compound  symmetry  method  remark  result
trigonal Zn6S4SeTe  P3m1, trigonal  PET-OMat-S (machine-learned potential)  -  unit cell volume (12 atoms) 266.9 Å³; volume per atom 22.24 Å³
rhombohedral Zr2Nb2C3  R-3m, rhombohedral  PBEsol  -  unit cell volume (hexagonal axes) 278.2 Å³; number of formula units Z 3
cubic TmSb (thulium antimonide)  Fm-3m, cubic  r2SCAN+rVV10  -  unit cell volume 235.6 Å³; number of formula units Z 4
InZrS2  R-3m  PBE  -  unit cell volume (hexagonal axes, 12 atoms) 286.8 Å³
KCu2VO4  I-42m  SevenNet-l3i5 (machine-learned potential)  -  unit cell volume 210.1 Å³; number of atoms in the cell 16
monoclinic ZrMoTi2Si4  Pm, monoclinic  optPBE-vdW  -  unit cell volume (Z = 1) 125.0 Å³
WMo2CrN4  P-3m1  LAK  -  unit cell volume 78.78 Å³; number of formula units Z 1
YLaTa2O8  C2  MACE-MPA-0 (machine-learned potential)  -  unit cell volume (24 atoms) 320.3 Å³
antifluorite lithium telluride  -  PBEsol  -  unit cell volume (12 atoms) 267.9 Å³; volume per atom 22.32 Å³
monoclinic Cu2GeS2Te  Cm, monoclinic  PBEsol  -  unit cell volume 244.2 Å³; number of atoms in the cell 12
orthorhombic TiNb2Si6  C222, orthorhombic  PET-MAD-S 1.6 (machine-learned potential)  -  unit cell volume (18 atoms) 257.0 Å³; volume per atom 14.28 Å³
orthorhombic Sn2CTe6  C222, orthorhombic  PBEsol+D3(BJ)  doubtful: it relaxed to a cell whose proportions differ from the given one's by over 8%  unit cell volume (Z = 2) 735.9 Å³; volume per atom 40.88 Å³
orthorhombic Co2Ni2InSnSb2  Pmm2, orthorhombic  r2SCAN+rVV10  -  unit cell volume (8 atoms) 133.4 Å³
Sc4RuGa  P4/mmm  r²SCAN  -  unit cell volume (Z = 1) 120.5 Å³
hexagonal HfTiC2  P-6m2, hexagonal  PBEsol  -  unit cell volume 43.88 Å³; number of atoms in the cell 4; volume per atom 10.97 Å³
hexagonal Na3As (sodium arsenide)  P63/mmc, hexagonal  PBEsol  -  unit cell volume 198.2 Å³; number of formula units Z 2
cubic ScAgCdAl  F-43m, cubic  PET-OMat-S (machine-learned potential)  -  unit cell volume (16 atoms) 307.9 Å³; volume per atom 19.24 Å³
tetragonal SrIn2  P4/nmm, tetragonal  SevenNet-0 (machine-learned potential)  -  unit cell volume (6 atoms) 193.5 Å³; volume per atom 32.26 Å³
tetragonal KInS2  I-42d, tetragonal  r2SCAN+rVV10  -  unit cell volume 447.0 Å³; number of atoms in the cell 16; volume per atom 27.94 Å³
monoclinic NaH2N  C2, monoclinic  MACE-MPA-0 (machine-learned potential)  -  unit cell volume (8 atoms) 91.57 Å³
Ti5Ir3  P4/mmm  r²SCAN  -  unit cell volume (Z = 1) 121.2 Å³
tetragonal TlICl  I4/mmm, tetragonal  r2SCAN+rVV10  -  unit cell volume 428.3 Å³; number of atoms in the cell 12
tetragonal Li4ZrTiSi2O10  P4mm, tetragonal  PBEsol  -  unit cell volume 189.0 Å³; number of formula units Z 1
hexagonal Mo2NbN3  P-6, hexagonal  r²SCAN  -  unit cell volume 66.28 Å³; number of formula units Z 1